DFT results

HSE06+D3 run on SeS (P1, No. 1) finished: conventional cell volume = 173.7 Å³, number of atoms in the cell = 6
optPBE-vdW run on Mo9NbTa2 (Immm, No. 71) finished: conventional cell volume (Z = 2) = 393.7 Å³, volume per atom = 16.41 Å³
DFT-LDA run on Cu3PS4 (I-42m, No. 121) finished: conventional cell volume = 263.1 Å³, number of formula units Z = 2
DFT (PBEsol) run on Ti3ZnAl2 (Cmmm) finished: conventional cell volume = 185.2 Å³, number of atoms in the cell = 12, volume per atom = 15.43 Å³
DFT (PBEsol) run on Ga5Y4Ge (C2/m, No. 12) finished: conventional cell volume = 421.5 Å³, number of atoms in the cell = 20, volume per atom = 21.08 Å³
r2SCAN+rVV10 run on NbRb2Cl6 (Fm-3m, No. 225) finished: conventional cell volume (36 atoms) = 985.3 Å³
DFT (PBEsol) run on CdSe (Cmc2_1, No. 36) finished: conventional cell volume = 225.1 Å³, number of atoms in the cell = 8, volume per atom = 28.13 Å³
PET-OMat-S (machine-learned potential) run on Cd6Te4SSe (Cm) finished: conventional cell volume (Z = 2) = 800.9 Å³, volume per atom = 33.37 Å³